{"compound": "Mg3Pd7As4", "space_group": "#12", "method": "r2SCAN", "E_hull [meV atom⁻¹]": 43, "cohesive energy [eV/atom]": 3.76, "density of states at the Fermi level [per eV per atom]": 0.36, "bare electronic specific heat coefficient γ [mJ/(mol K²)]": 11.9, "mass per unit volume [g/cm3]": 7.97}
{"compound": "Rb2AgCaBr6", "space_group": "#123", "method": "r²SCAN+rVV10", "E_hull [meV atom⁻¹]": 55, "cohesive energy [eV/atom]": 3.17, "density of states at the Fermi level [per eV per atom]": 0.33, "bare electronic specific heat coefficient γ [mJ/(mol K²)]": 7.7, "mass per unit volume [g/cm3]": 4.01}